{"formula": "Cs3Cu2NbTe4I2", "sg": "I-42m", "xc": "r2SCAN meta-GGA", "volume of the unit cell [Å³]": 1163, "number of formula units Z": 2}
{"formula": "PuSe4Tl", "sg": "P4/nbm", "xc": "r2SCAN+rVV10", "volume of the unit cell (12 atoms) [Å³]": 325.0, "volume per atom [Å³]": 27.08}
{"formula": "CaCu2O3", "sg": "Pmmn", "xc": "r2SCAN meta-GGA", "volume of the unit cell (Z = 2) [Å³]": 146.0}
{"formula": "Rb3SeTaTe3", "sg": "R3m", "xc": "r2SCAN meta-GGA", "volume of the unit cell (hexagonal axes, 24 atoms) [Å³]": 1012}